DFT (r2SCAN) gives K2LiPu3O12 (R-3m) a formation energy per atom of -2.3 eV per atom.